Formula & Space group & Functional & Magnetization M [μ_B/atom] \\
\hline
Be2Os(CN)6 & P-3m1 & r2SCAN+rVV10 & 0.00 \\
Pd3YB2 & P6/mmm & GGA-PBE & 0.00 \\